DFT results

With PBE+D3(BJ), we obtain for InB7N8 in #44 a unit cell volume of 329.9 Å³, a number of formula units Z of 2 and a volume per atom of 10.31 Å³.